{"formula": "HfRh4Zn2Ga", "sg": "#123", "xc": "r2SCAN", "elastic constant (C11) [GPa]": 321, "elastic constant (C12) [GPa]": 122, "elastic constant (C13) [GPa]": 163, "elastic constant (C33) [GPa]": 295, "elastic constant (C44) [GPa]": 102, "elastic constant (C66) [GPa]": 86.0}
{"formula": "La3Pt4Zn7", "sg": "#12", "xc": "r2SCAN", "elastic constant (C44) [GPa]": 31.1, "elastic constant (C55) [GPa]": 19.9, "elastic constant (C66) [GPa]": 16.3, "elastic constant (C15) [GPa]": -7.3, "elastic constant (C25) [GPa]": 0.7, "elastic constant (C35) [GPa]": 1.9}
{"formula": "Ti9ZnGa2", "sg": "#123", "xc": "r2SCAN", "elastic constant (C11) [GPa]": 165, "elastic constant (C12) [GPa]": 79.4, "elastic constant (C13) [GPa]": 87.2, "elastic constant (C33) [GPa]": 171, "elastic constant (C44) [GPa]": 85.5, "elastic constant (C66) [GPa]": 85.1}
{"formula": "Au6Ga", "sg": "#148", "xc": "r2SCAN", "remark": "elastically unstable", "elastic constant (C11) [GPa]": 176, "elastic constant (C12) [GPa]": 128, "elastic constant (C13) [GPa]": 103, "elastic constant (C33) [GPa]": 137, "elastic constant (C44) [GPa]": -6.1, "elastic constant (C14) [GPa]": 21.5}
{"formula": "C14H10ClN3S", "sg": "P-1", "xc": "r2SCAN+rVV10", "elastic constant (C24) [GPa]": -0.2, "elastic constant (C25) [GPa]": 1.8, "elastic constant (C26) [GPa]": -3.3, "elastic constant (C34) [GPa]": 2.0, "elastic constant (C35) [GPa]": -2.0, "elastic constant (C36) [GPa]": -0.1}
{"formula": "Hf5TaSi4", "sg": "#83", "xc": "r2SCAN", "elastic constant (C16) [GPa]": -2.0}
{"formula": "Mg2MoGa3", "sg": "#63", "xc": "r2SCAN", "elastic constant (C44) [GPa]": 56.2, "elastic constant (C55) [GPa]": 32.7, "elastic constant (C66) [GPa]": 83.5}
{"formula": "Ca2Rh2In", "sg": "#15", "xc": "r2SCAN", "elastic constant (C44) [GPa]": 28.4, "elastic constant (C55) [GPa]": 30.5, "elastic constant (C66) [GPa]": 31.8, "elastic constant (C15) [GPa]": -22.3, "elastic constant (C25) [GPa]": -2.2, "elastic constant (C35) [GPa]": -3.4}
{"formula": "TiAuIn2", "sg": "P4/mmm", "xc": "r2SCAN", "elastic constant (C11) [GPa]": 139, "elastic constant (C12) [GPa]": 66.6, "elastic constant (C13) [GPa]": 79.0, "elastic constant (C33) [GPa]": 146, "elastic constant (C44) [GPa]": 48.6, "elastic constant (C66) [GPa]": 49.6}
{"formula": "CaIr3Ga2", "sg": "#191", "xc": "r2SCAN", "elastic constant (C11) [GPa]": 266, "elastic constant (C12) [GPa]": 106, "elastic constant (C13) [GPa]": 126, "elastic constant (C33) [GPa]": 328, "elastic constant (C44) [GPa]": 86.1}
{"formula": "In4Sn", "sg": "C2/m", "xc": "r2SCAN", "remark": "elastically unstable", "elastic constant (C44) [GPa]": 2.4, "elastic constant (C55) [GPa]": 4.4, "elastic constant (C66) [GPa]": 4.8, "elastic constant (C15) [GPa]": 0.9, "elastic constant (C25) [GPa]": 2.2, "elastic constant (C35) [GPa]": -3.4}
{"formula": "Sr5Pt4", "sg": "Pnma", "xc": "r2SCAN", "elastic constant (C11) [GPa]": 54.0, "elastic constant (C12) [GPa]": 22.5, "elastic constant (C13) [GPa]": 33.4, "elastic constant (C22) [GPa]": 71.0, "elastic constant (C23) [GPa]": 31.8, "elastic constant (C33) [GPa]": 75.9}
{"formula": "Ba2GeO2Te2", "sg": "#11", "xc": "r2SCAN+rVV10", "elastic constant (C46) [GPa]": 0.7}
{"formula": "Ca3ZnO4", "sg": "#31", "xc": "r2SCAN", "elastic constant (C11) [GPa]": 137, "elastic constant (C12) [GPa]": 108, "elastic constant (C13) [GPa]": 58.0, "elastic constant (C22) [GPa]": 136, "elastic constant (C23) [GPa]": 58.2, "elastic constant (C33) [GPa]": 145}
{"formula": "Sr2PtAg3", "sg": "#8", "xc": "r2SCAN", "elastic constant (C11) [GPa]": 85.4, "elastic constant (C12) [GPa]": 44.5, "elastic constant (C13) [GPa]": 43.2, "elastic constant (C22) [GPa]": 97.2, "elastic constant (C23) [GPa]": 53.7, "elastic constant (C33) [GPa]": 70.2}
{"formula": "Ti3VS6", "sg": "R-3", "xc": "r2SCAN", "elastic constant (C15) [GPa]": -2.1}
{"formula": "Na3B6O10Br", "sg": "#62", "xc": "r2SCAN", "elastic constant (C44) [GPa]": 34.2, "elastic constant (C55) [GPa]": 34.3, "elastic constant (C66) [GPa]": 35.2}
{"formula": "C4H3KN2O4", "sg": "#15", "xc": "r2SCAN+rVV10", "elastic constant (C44) [GPa]": 4.2, "elastic constant (C55) [GPa]": 8.6, "elastic constant (C66) [GPa]": 7.7, "elastic constant (C15) [GPa]": -12.1, "elastic constant (C25) [GPa]": -0.2, "elastic constant (C35) [GPa]": 4.0}
{"formula": "Sc2V2O7", "sg": "Fd-3m", "xc": "r2SCAN+U", "elastic constant (C11) [GPa]": 417, "elastic constant (C12) [GPa]": 126, "elastic constant (C44) [GPa]": 80.0}
{"formula": "Hf", "sg": "#63", "xc": "r2SCAN", "elastic constant (C44) [GPa]": 59.6, "elastic constant (C55) [GPa]": 66.8, "elastic constant (C66) [GPa]": 38.6}
{"formula": "Ag4BiP10", "sg": "#160", "xc": "r2SCAN", "elastic constant (C11) [GPa]": 85.7, "elastic constant (C12) [GPa]": 42.3, "elastic constant (C13) [GPa]": 38.3, "elastic constant (C33) [GPa]": 137, "elastic constant (C44) [GPa]": 28.8, "elastic constant (C14) [GPa]": 11.2}
{"formula": "RbCoF4", "sg": "#2", "xc": "r2SCAN+U", "elastic constant (C44) [GPa]": 14.2, "elastic constant (C55) [GPa]": 14.0, "elastic constant (C66) [GPa]": 10.7, "elastic constant (C14) [GPa]": -6.6, "elastic constant (C15) [GPa]": 4.5, "elastic constant (C16) [GPa]": -2.7}
{"formula": "Cu5Si", "sg": "#8", "xc": "r2SCAN", "elastic constant (C11) [GPa]": 239, "elastic constant (C12) [GPa]": 124, "elastic constant (C13) [GPa]": 131, "elastic constant (C22) [GPa]": 213, "elastic constant (C23) [GPa]": 142, "elastic constant (C33) [GPa]": 216}
{"formula": "La7Ge3", "sg": "#186", "xc": "r2SCAN", "elastic constant (C11) [GPa]": 82.2, "elastic constant (C12) [GPa]": 32.8, "elastic constant (C13) [GPa]": 27.8, "elastic constant (C33) [GPa]": 52.3, "elastic constant (C44) [GPa]": 25.0}